DFT results

[HSE] Ga2AsSb (I-42d): conventional cell volume = 412.5 Å³, number of atoms in the cell = 16
[GGA-PBE] CoCuAl2 (P4/mmm): conventional cell volume (4 atoms) = 50.01 Å³, volume per atom = 12.50 Å³
[GGA-PBEsol] Tl2GeClBr5 (I4mm): conventional cell volume = 508.2 Å³, number of formula units Z = 2, volume per atom = 28.23 Å³
[PET-MAD-S 1.6+D3(BJ) (machine-learned potential)] BeZnSn2N4 (I-4): conventional cell volume = 193.1 Å³, number of formula units Z = 2
[r²SCAN] CuCN2 (R-3m): conventional cell volume (hexagonal axes) = 121.0 Å³, number of atoms in the cell = 12
[EAM (force field)] Ta8Pt (I4/mmm): conventional cell volume = 322.1 Å³, number of atoms in the cell = 18, volume per atom = 17.89 Å³
[PET-OMATPES (a learned potential that was trained on r2SCAN), at its own relaxed structure and not DFT's] CrB-type ZrPd: conventional cell volume = 152.2 Å³, number of formula units Z = 4
[r²SCAN] RbFeF4 (R3m): conventional cell volume (hexagonal axes) = 813.2 Å³, number of formula units Z = 9
[GGA-PBEsol] Cd5SSe4 (I-4m2): conventional cell volume = 548.1 Å³, number of formula units Z = 2
[GGA-PBEsol] CsHg2TlTe4 (I222): conventional cell volume = 628.5 Å³, number of atoms in the cell = 16
[r²SCAN] LuZr5Ge4 (Amm2): conventional cell volume (Z = 2) = 398.8 Å³
[PET-OMat-S (machine-learned potential)] NbCu2Al (P4/mmm): conventional cell volume (4 atoms) = 56.30 Å³, volume per atom = 14.08 Å³
[PET-OMAD-S (machine-learned potential)] Na4HClBr2 (P2/m): conventional cell volume (Z = 1) = 180.7 Å³
[r²SCAN] LaNi2Pt3 (P6/mmm): conventional cell volume = 100.9 Å³, number of atoms in the cell = 6
[LAK] ScAgSiSn (Pmmm): conventional cell volume (Z = 1) = 80.17 Å³
[r2SCAN+rVV10] TlFeTe2 (I-4m2): conventional cell volume (8 atoms) = 242.6 Å³
[LDA] chalcopyrite CuBS2: conventional cell volume (Z = 4) = 216.1 Å³, volume per atom = 13.51 Å³
[r²SCAN] BaCo2Sn8 (Cccm): conventional cell volume (Z = 8) = 2179 Å³
[r2SCAN+D3(BJ)-ATM] Al3PSb2 (P3m1): conventional cell volume (Z = 1) = 156.0 Å³
[HSE] MgNiO2 (P4/mmm): conventional cell volume = 36.56 Å³, number of atoms in the cell = 4
[r2SCAN+rVV10] PtSO4 (I222): conventional cell volume (Z = 4) = 319.2 Å³
[MACE-MPA-0 (machine-learned potential)] CoPd (P-6m2): conventional cell volume (2 atoms) = 26.89 Å³
[GGA-PBEsol] ZrNbCr2Ge2 (P4mm): conventional cell volume = 90.71 Å³, number of atoms in the cell = 6
[r²SCAN] YbNi2As2 (I4/mmm): conventional cell volume (10 atoms) = 158.9 Å³
[PET-OMat-S (machine-learned potential)] AuBiTe2 (P3m1): conventional cell volume (Z = 1) = 151.4 Å³
[GGA-PBE] InGa3PSb3 (R3m): conventional cell volume (hexagonal axes) = 693.0 Å³, number of formula units Z = 3
[GGA-PBEsol] TaAs2 (C2/m): conventional cell volume = 212.4 Å³, number of formula units Z = 4, volume per atom = 17.70 Å³
[GGA-PBEsol] MnFeCo6Si8 (R3): conventional cell volume (hexagonal axes, Z = 3) = 512.9 Å³, volume per atom = 10.68 Å³
[GGA-PBEsol] WGeSi (C2/m): conventional cell volume = 170.1 Å³, number of formula units Z = 4, volume per atom = 14.17 Å³
[HSE06+D3(BJ)] C34H24Te2 (C2/c): conventional cell volume = 2438 Å³, number of formula units Z = 4
[GGA-PBEsol] HfZrSnSe6 (P3m1): conventional cell volume (9 atoms) = 219.3 Å³
[r²SCAN] ThFe2SiC (Cmcm): conventional cell volume = 294.6 Å³, number of atoms in the cell = 20, volume per atom = 14.73 Å³